DFT results

r2SCAN+rVV10 gives Tl4GeS4 (Cc) a calculated direct band gap of 2.10 eV and a calculated E_g (with SOC) of 1.73 eV. In the lab, Tl4GeS4 (phase not stated) shows a band gap of 2.1 eV.
HSE06 predicts that moganite-type AlPO4 (P2/c) has a calculated direct band gap of 7.76 eV.